Within r²SCAN, wurtz-stannite Li$_2$CdGeO$_4$ is found to have a unit-cell volume (16 atoms) of 186.4 Å³. POBr$_3$ (space group Pnma) was studied in HSE06+D3, where its unit-cell volume (Z = 4) equals 546.8 Å³ and its volume per atom equals 27.34 Å³. Within r²SCAN, SrSn$_3$F$_{12}$ (space group C2) is found to have a unit-cell volume (Z = 2) of 515.2 Å³. Within r2SCAN+rVV10, LaSb$_3$Te$_6$ (space group P2$_1$/m) is found to have a unit-cell volume of 687.4 Å³ and a number of formula units Z of 2. Within GGA-PBE, ordered Ge$_{0.5}$Sn$_{0.5}$O$_2$ (space group P2$_1$/c) is found to have a unit-cell volume (12 atoms) of 133.3 Å³ and a volume per atom of 11.11 Å³. Within r2SCAN+SOC, ZrRuAg$_2$ (space group P4/mmm) is found to have a unit-cell volume (Z = 1) of 67.50 Å³ and a volume per atom of 16.88 Å³. ordered Hg$_{0.25}$Zn$_{0.75}$Se (space group Amm2) was studied in HSE, where its unit-cell volume equals 394.1 Å³, its number of atoms in the cell equals 16 and its volume per atom equals 24.63 Å³. Within r²SCAN, rock-salt ZrC (space group Fm-3m) is found to have a unit-cell volume of 104.6 Å³ and a number of formula units Z of 4.